HSE06 predicts that ThRhAs in F-43m, #216 has a calculated smallest valence-to-conduction band separation at the same k-point of 1.35 eV.
PBEsol predicts that AgTi3 in I4/mmm, #139 has an enthalpy of formation of 0.05 eV atom⁻¹.